Computed values

## Na$_{3}$AsSe$_{4}$ (I$\bar{4}$3m)
PBEsol results
conventional cell volume: 387.4 Å³
number of formula units Z: 2
volume per atom: 24.21 Å³

## Fe$_{7}$Al$_{12}$ (P$\bar{1}$)
r²SCAN results
conventional cell volume: 257.4 Å³
number of formula units Z: 1

## SrAu$_{2}$GaAl (I$\bar{4}$m2)
OFR2 results
conventional cell volume: 210.7 Å³
number of atoms in the cell: 10

## ordered Hf$_{0.75}$Zr$_{0.25}$ (Imm2)
PET-OMAD-S (machine-learned potential) results
volume of the unit cell (8 atoms): 175.1 Å³

## NbFe$_{3}$Al$_{2}$ (C2/m)
r²SCAN results
volume of the conventional unit cell (24 atoms): 317.0 Å³
volume per atom: 13.21 Å³

## Rb$_{2}$Hf$_{3}$Te$_{7}$ (P6$_{3}$/m)
r²SCAN+rVV10 results
unit cell volume (48 atoms): 1798 Å³

## titanium(III) oxyfluoride (Pmmn)
r²SCAN results
cell volume V (Z = 2): 69.06 Å³

## NiV2Se4 (C2/m)
r²SCAN results
unit cell volume (14 atoms): 262.6 Å³

## C49 hafnium disilicide
MACE-MPA-0 (machine-learned potential) results
unit cell volume (Z = 4): 193.5 Å³

## SrIrNi (Imma)
PBEsol results
conventional cell volume (Z = 4): 208.3 Å³

## NbS (P-6m2)
PET-OMat-S (machine-learned potential) results
unit cell volume (Z = 1): 31.70 Å³
volume per atom: 15.85 Å³

## FeIr$_{3}$ (C2/m)
r²SCAN results
cell volume V (8 atoms): 110.2 Å³

## TmPdIn (P$\bar{6}$2m)
PBE results
cell volume V: 193.8 Å³
number of formula units Z: 3
volume per atom: 21.53 Å³

## Nb$_{3}$Mo$_{2}$Ru (Cmmm)
PET-OMAD-S (machine-learned potential) results
unit cell volume (24 atoms): 383.9 Å³

## ordered HgSe$_{0.5}$Te$_{0.5}$ (Pmn2$_{1}$)
r²SCAN results
volume of the conventional unit cell: 259.3 Å³
number of atoms in the cell: 8
volume per atom: 32.41 Å³

## Fe4Si2Tb (No. 31)
PBE results
volume of the conventional unit cell: 190.4 Å³
number of atoms in the cell: 14